First-principles data

We ran r²SCAN on SiO$_2$ in C222$_1$ and found that its wavenumber of the most intense infrared band is 1083 1/cm, its intensity of the strongest IR band is 612 km/mol, its total IR intensity is 2495 km/mol and its largest ω$_{LO}$ among the polar modes is 1284 1/cm.
We ran r²SCAN on RbLaTa2O7 in P4/mmm and found that its wavenumber of the most intense infrared band is 204 1/cm, its intensity of the strongest IR band is 4111 km/mol, its total IR intensity is 11890 km/mol and its largest ω$_{LO}$ among the polar modes is 923 1/cm.
When CoBaOS in Cmcm is calculated with r²SCAN and HSE06, the wavenumber of the most intense infrared band is 467 1/cm, the intensity of the strongest IR band is 860 km/mol, the total IR intensity is 2272 km/mol and the largest ω$_{LO}$ among the polar modes is 644 1/cm.
We ran r²SCAN on SrCaNF in R3m and found that its wavenumber of the most intense infrared band is 316 1/cm, its intensity of the strongest IR band is 1673 km/mol, its total IR intensity is 2750 km/mol and its largest ω$_{LO}$ among the polar modes is 519 1/cm.
When Dy2O3 in P-3m1 is calculated with r²SCAN, the wavenumber of the most intense infrared band is 220 1/cm, the intensity of the strongest IR band is 1605 km/mol, the total IR intensity is 3964 km/mol and the largest ω$_{LO}$ among the polar modes is 631 1/cm.
When Ba3Hf2Se7 in I4/mmm is calculated with r²SCAN+rVV10 and r²SCAN, the wavenumber of the most intense infrared band is 229 1/cm, the intensity of the strongest IR band is 2033 km/mol, the total IR intensity is 5787 km/mol and the largest ω$_{LO}$ among the polar modes is 276 1/cm.
We ran r²SCAN+rVV10 and r²SCAN on NdKTe$_4$ in P4/nbm and found that its wavenumber of the most intense infrared band is 131 1/cm, its intensity of the strongest IR band is 399 km/mol, its total IR intensity is 565 km/mol and its largest ω$_{LO}$ among the polar modes is 173 1/cm.
We ran r²SCAN on kesterite ZnCu$_2$SiSe$_4$ and found that its wavenumber of the most intense infrared band is 383 1/cm, its intensity of the strongest IR band is 698 km/mol, its total IR intensity is 1509 km/mol and its largest ω$_{LO}$ among the polar modes is 405 1/cm.
When CdHgTe$_2$ in Cm is calculated with r²SCAN+rVV10 and r²SCAN, the wavenumber of the most intense infrared band is 117 1/cm, the intensity of the strongest IR band is 134 km/mol, the total IR intensity is 525 km/mol and the largest ω$_{LO}$ among the polar modes is 157 1/cm.
We ran r²SCAN on rhombohedral B4C in R-3m and found that its wavenumber of the most intense infrared band is 1726 1/cm, its intensity of the strongest IR band is 1262 km/mol, its total IR intensity is 2340 km/mol and its largest ω$_{LO}$ among the polar modes is 1783 1/cm.
When Ba3Mo2O2(PO4)4 in P-1 is calculated with r²SCAN+U and HSE06, the wavenumber of the most intense infrared band is 1077 1/cm, the intensity of the strongest IR band is 2623 km/mol, the total IR intensity is 23379 km/mol and the largest ω$_{LO}$ among the polar modes is 1173 1/cm.
We ran r²SCAN+rVV10 and r²SCAN on MgIn2Te4 in I-4 and found that its wavenumber of the most intense infrared band is 236 1/cm, its intensity of the strongest IR band is 425 km/mol, its total IR intensity is 1208 km/mol and its largest ω$_{LO}$ among the polar modes is 272 1/cm.
When CsVO$_5$P in P2$_1$2$_1$2$_1$ is calculated with r²SCAN+U and HSE06, the wavenumber of the most intense infrared band is 1067 1/cm, the intensity of the strongest IR band is 987 km/mol, the total IR intensity is 5058 km/mol and the largest ω$_{LO}$ among the polar modes is 1169 1/cm.
When CrSbF$_{10}$ in P2$_1$/c is calculated with r²SCAN+U+rVV10 and HSE06, the wavenumber of the most intense infrared band is 533 1/cm, the intensity of the strongest IR band is 352 km/mol, the total IR intensity is 2814 km/mol and the largest ω$_{LO}$ among the polar modes is 862 1/cm.
When In$_6$Ba$_4$O$_{13}$ in Iba2 is calculated with r²SCAN, the wavenumber of the most intense infrared band is 284 1/cm, the intensity of the strongest IR band is 1315 km/mol, the total IR intensity is 15194 km/mol and the largest ω$_{LO}$ among the polar modes is 731 1/cm.
When NaBaBi in P-62m is calculated with r²SCAN+rVV10 and r²SCAN, the wavenumber of the most intense infrared band is 78 1/cm, the intensity of the strongest IR band is 133 km/mol, the total IR intensity is 395 km/mol and the largest ω$_{LO}$ among the polar modes is 159 1/cm.